{"compound": "CaF2", "space_group": "Pnma", "system": "Cl on F's site, site 4c at 0.48 0.25 0.84", "method": "r2SCAN with HSE06 band edges", "remark": "further charges may be stable", "zero phonon line (electron capture at charge +1) [eV]": 8.37, "relaxation energy (electron capture at charge +1) [eV]": 1.84, "mean phonon energy (electron capture at charge +1) [meV]": 45, "lower bound on the Huang Rhys factor (electron capture at charge +1)": 41.1, "classical barrier to nonradiative capture (electron capture at charge +1) [eV]": 5.77, "emission peak if radiative (electron capture at charge +1) [eV]": 6.52}
{"compound": "Al8SbAs7", "space_group": "F-43m", "system": "Sb antisite on the Al site (SbAl), site 16e at 0.62 0.62 0.62", "method": "DFT-HSE06", "remark": "further charges may be stable", "zero phonon line (electron capture at charge +2) [eV]": 1.06, "relaxation energy (electron capture at charge +2) [eV]": 0.23, "mean phonon energy (electron capture at charge +2) [meV]": 30, "lower bound on the Huang Rhys factor (electron capture at charge +2)": 7.7, "classical barrier to nonradiative capture (electron capture at charge +2) [eV]": 0.73, "emission peak if radiative (electron capture at charge +2) [eV]": 0.82}
{"compound": "SrZr4(AsO4)6", "space_group": "R-3", "system": "Si replacing As (SiAs)", "method": "r2SCAN with HSE06 band edges", "remark": "further charges may be stable", "zero phonon line (electron capture at charge 0) [eV]": 4.94, "relaxation energy (electron capture at charge 0) [eV]": 1.14, "mean phonon energy (electron capture at charge 0) [meV]": 70, "lower bound on the Huang Rhys factor (electron capture at charge 0)": 16.1, "classical barrier to nonradiative capture (electron capture at charge 0) [eV]": 3.18, "emission peak if radiative (electron capture at charge 0) [eV]": 3.80}
{"compound": "monoclinic barium orthotitanate", "system": "Al replacing Ti (AlTi)", "method": "r2SCAN with HSE06 band edges", "remark": "further charges may be stable", "zero phonon line (electron capture at charge 0) [eV]": 4.44, "relaxation energy (electron capture at charge 0) [eV]": 1.17, "mean phonon energy (electron capture at charge 0) [meV]": 46, "lower bound on the Huang Rhys factor (electron capture at charge 0)": 25.3, "emission peak if radiative (electron capture at charge 0) [eV]": 3.27}